We ran r2SCAN+rVV10 on MnO$_5$V$_2$ (#63) and found that its volume of the unit cell is 411.8 Å³, its number of atoms in the cell is 32 and its volume per atom is 12.87 Å³.

When Po (#166) is calculated with HSE06 hybrid DFT, the unit-cell volume (hexagonal axes, 3 atoms) is 108.8 Å³.

We ran r2SCAN meta-GGA on Zr3Ti2Sn3 (P63/mcm) and found that its volume of the conventional unit cell is 335.4 Å³ and its number of atoms in the cell is 16.

We ran r2SCAN meta-GGA on Ag$_3$GeInO$_5$ (#12) and found that its unit-cell volume is 540.0 Å³ and its number of atoms in the cell is 40.

When La2RuAlO6 (P4/mmm) is calculated with DFT-LDA, the conventional cell volume (10 atoms) is 111.7 Å³.

When RhRu$_5$ (#12) is calculated with DFT (PBEsol), the cell volume V is 160.6 Å³ and the number of formula units Z is 2.

We ran r2SCAN meta-GGA on AgIn$_3$Mg$_4$ (#123) and found that its volume of the unit cell (Z = 1) is 172.7 Å³ and its volume per atom is 21.59 Å³.

We ran DFT (PBE) on HfMo2N3 (P-6m2) and found that its unit cell volume (Z = 2) is 128.5 Å³.

We ran PBE+D3(BJ) on PtS2 (P-3m1) and found that its volume of the conventional unit cell is 51.77 Å³, its number of formula units Z is 1 and its volume per atom is 17.26 Å³.

We ran r2SCAN meta-GGA on LiPdGa2 (Fm-3m) and found that its cell volume (Z = 4) is 228.2 Å³.

When Mg$_2$Ni (#140) is calculated with DFT (PBEsol), the conventional cell volume is 200.5 Å³ and the number of atoms in the cell is 12.

We ran r2SCAN meta-GGA on AuBi$_2$Cs$_5$ (#166) and found that its volume of the conventional unit cell (hexagonal axes) is 1151 Å³ and its number of formula units Z is 3.